Calculated properties

| Crystal | Symmetry | Functional | Lowest optical phonon at the zone centre (negative if imaginary) [cm⁻¹] |
|---|---|---|---|
| ScPd$_4$AlGa$_2$ | P4/mmm | DFT-HSE06 | 75.77 |
| CaTlSCl | R3m | DFT (LDA) | 72.07 |
| Gd5AsSb4 | I4/mmm | MACE-MPA-0 (machine-learned potential) | 33.34 |
| C14H14N4O6 | P-1 | rVV10 | 44.29 |